First-principles data

| Compound | Symmetry | Method | Result |
|---|---|---|---|
| Nb-W-Rh-Cu compound Nb4W2RhCu | R-3m | SevenNet-0 (machine-learned potential) | unit-cell volume (hexagonal axes, 24 atoms) 394.6 Å³; volume per atom 16.44 Å³ |
| Au-Sn compound AuSn | Pnma | GGA-PBEsol | unit-cell volume (8 atoms) 170.9 Å³ |
| Hf-Pd-Ag-Al compound HfPdAgAl | F-43m | PET-OMAD-S (machine-learned potential) | unit-cell volume 265.6 Å³; number of atoms in the cell 16 |
| AgMg2AlTe4 (silver magnesium aluminum telluride) | I-42m | r²SCAN+rVV10 | unit-cell volume 508.8 Å³; number of formula units Z 2 |
| Al4S4TeSe | Cm | rVV10 | unit-cell volume 467.7 Å³; number of formula units Z 2 |
| joegoldsteinite (manganese thiochromite) | - | r²SCAN+D4 | unit-cell volume (56 atoms) 1018 Å³ |
| MgZnO2 (magnesium zinc oxide) | Pmc21 | vdW-DF | unit-cell volume 102.1 Å³; number of atoms in the cell 8; volume per atom 12.76 Å³ |
| Pd4Cu2AgH3 (palladium copper silver hydride) | I4mm | r²SCAN+rVV10 | unit-cell volume 215.4 Å³; number of atoms in the cell 20 |